Y2NiGa [P4/mmm] | DFT-r2SCAN | ΔE_hull: 87 meV atom⁻¹ | E_coh: 4.42 eV atom⁻¹ | electronic density of states at the Fermi level N(EF): 0.49 per eV per atom | unenhanced Sommerfeld coefficient γ: 4.64 mJ/(mol K²) | density ρ: 6.05 g/cm³
V4W3Mo [Pmmm] | DFT-r2SCAN | ΔE_hull: 7 meV atom⁻¹ | E_coh: 6.12 eV atom⁻¹ | electronic density of states at the Fermi level N(EF): 0.79 per eV per atom | unenhanced Sommerfeld coefficient γ: 14.96 mJ/(mol K²) | density ρ: 12.29 g/cm³ | heat of formation with spin-orbit effects included: -0.086 eV atom⁻¹
La3PtCu [C2/m] | DFT-r2SCAN | ΔE_hull: 70 meV atom⁻¹ | E_coh: 4.83 eV atom⁻¹ | electronic density of states at the Fermi level N(EF): 0.86 per eV per atom | unenhanced Sommerfeld coefficient γ: 10.20 mJ/(mol K²) | density ρ: 7.84 g/cm³ | heat of formation with spin-orbit effects included: -0.543 eV atom⁻¹
Fr2Cu3FeF12 [C2/m] | r2SCAN+U | ΔE_hull: 0.0 meV atom⁻¹ | electronic density of states at the Fermi level N(EF): 0.10 per eV per atom | unenhanced Sommerfeld coefficient γ: 4.3 mJ/(mol K²) | density ρ: 5.52 g/cm³ | heat of formation with spin-orbit effects included: -2.328 eV atom⁻¹